Calculated properties

Formula & Symmetry & Functional & Unit-cell volume [Å³] & Number of formula units Z \\
\hline
antifluorite Be2B & Fm-3m & rev-vdW-DF2 & 95.04 & 4 \\